First-principles data

LiP<sub>7</sub> (I4<sub>1</sub>/acd) was studied in r2SCAN, where its shear elastic modulus equals 14.1 GPa, its E-modulus equals 34.8 GPa, its Poisson's ratio equals 0.24, its crystal density equals 2.17 g cm⁻³, its bulk modulus equals 21.5 GPa and its elastic anisotropy (universal index) equals 0.96.